Compound	Space group	Theory	Remark	ΔH_mix relative to RbI (Fm-3m) and RbBr (Fm-3m) [meV/atom]
cubic ordered RbI0.25Br0.75	Pm-3m, No. 221	HSEsol	doubtful: it includes the strain energy of another functional's geometry	14.11